## ZnO(10-10) covered by Re
r2SCAN results
interface energy: 2.36 J/m2

## c-BN(110) covered by Mo3Si
r2SCAN results
interface energy: 3.80 J/m2

## In2AsP(001) covered by Y
r2SCAN results
interface energy: -3.67 J/m2

## Ca2In on AlGaN2(0001)
r2SCAN results
interface energy: 0.38 J/m2